DFT results

## CuGe₂P₃ (Imm2, orthorhombic)
DFT-PBEsol results
formation energy: -0.1 eV/atom

## MgAl6O10 (Cm)
DFT-r2SCAN results
mean electron effective mass: 0.54 m_e

## Ni7Ge (P-6m2)
DFT (LDA) results
net magnetic moment: 0.3 μB/atom

## ordered In₀.₅Al₀.₅Sb (P4̄m2, tetragonal), V_Sb defect, growth conditions giving the lowest defect formation energy
r²SCAN+rVV10 with HSE06 band edges results
remark: further charges may be stable
formation energy with Fermi level in mid gap: 2.60 eV